Crystal  Symmetry  Case  Theory  (0001) out-of-plane strain [%]
TiMoS2Te2  P-6m2  ε_biax = +1.5% in the (0001) plane  rev-vdW-DF2  -1.011
CrGa2S4  P-3m1  ε_biax = -1.5% in the (0001) plane  r2SCAN+rVV10  0.915
MnCo4Ga3  R-3m  ε_biax = -2.4% in the (0001) plane  r²SCAN  1.602
AgF (silver fluoride)  P63/mmc  ε_biax = -1.2% in the (0001) plane  r²SCAN  1.252
Ga5Al3TeSe7  P3m1  ε_biax = -2.25% in the (0001) plane  r2SCAN+D3(BJ)  1.207
ordered In0.5Ga0.5S  R3m  ε_biax = -3% in the (0001) plane  r2SCAN+D3(BJ)  1.796
Ba3V2O8  R-3m  -0.5% biaxial strain in the (0001) plane  r²SCAN  0.347
HfPtSe3Te  P3m1  +1.5% biaxial strain in the (0001) plane  r2SCAN+D3(BJ)  -1.385